DFT results

- MgZr2Al (space group P4/mmm): PET-OMAD-S (machine-learned potential) minimum optical phonon frequency ω<sub>min</sub> at the Γ point (imaginary modes negative) 114.8 cm-1, isotropically averaged linear thermal expansion coefficient (TEC) at 300 K 3.346 10⁻⁶/K, Grüneisen parameter at 300 K 0.428, C<sub>P</sub>(T = 300 K) 92.52 J/(mol K), entropy at 298.15 K 121.08 J/(mol K)
- melt-quenched amorphous (ZnO)<sub>0.802</sub>(Ga<sub>2</sub>O<sub>3</sub>)<sub>0.15</sub>(In<sub>2</sub>O<sub>3</sub>)<sub>0.048</sub>: r²SCAN+rVV10 (remark: a learned potential made the glass) vibrational entropy at 300 K 2.72 k_B per atom, ZPE 61.3 meV atom⁻¹
- B<sub>2</sub>Nb<sub>2</sub>Ru<sub>5</sub>Si (space group No. 127): DFT (r2SCAN) energy above the convex hull 0.0 meV atom⁻¹, cohesive energy per atom 6.79 eV per atom, DOS at E<sub>F</sub> 0.33 per eV per atom, γ<sub>band</sub> 7.7 mJ/(mol K²), mass density 9.85 g/cm³
- Cu<sub>4</sub>Si<sub>4</sub>Zr<sub>3</sub> (space group No. 71): DFT (r2SCAN) C<sub>v</sub>(50 K) 52 J/(mol K), C<sub>v</sub>(100 K) 139 J/(mol K), C<sub>v</sub>(200 K) 220 J/(mol K), C<sub>v</sub>(298 K) 246 J/(mol K), C<sub>v</sub>(600 K) 267 J/(mol K), C<sub>v</sub>(1000 K) 272 J/(mol K)
- Ti3MnCo2 (space group P4/mmm): DFT (r2SCAN) energy above the convex hull 2 meV atom⁻¹, cohesive energy per atom 4.78 eV per atom, DOS at E<sub>F</sub> 0.44 per eV per atom, γ<sub>band</sub> 6.24 mJ/(mol K²), mass density 6.66 g/cm³
- Ba<sub>3</sub>Ga<sub>2</sub>Ge<sub>4</sub> (space group No. 157): r²SCAN, harmonic, at constant volume molar heat capacity at constant volume at 298 K (harmonic, r²SCAN) 217.8 J/(mol K)
- Ag<sub>4</sub>SnTe<sub>5</sub> (space group No. 87): r²SCAN+rVV10 energy above the convex hull 37 meV atom⁻¹, cohesive energy per atom 2.95 eV per atom, DOS at E<sub>F</sub> 0.51 per eV per atom, γ<sub>band</sub> 12.0 mJ/(mol K²), mass density 7.77 g/cm³, heat of formation with spin-orbit effects included -0.081 eV per atom
- MnMoP (space group No. 11): DFT (r2SCAN) energy above the convex hull 24 meV atom⁻¹, cohesive energy per atom 4.57 eV per atom, DOS at E<sub>F</sub> 0.57 per eV per atom, γ<sub>band</sub> 4.05 mJ/(mol K²), mass density 7.91 g/cm³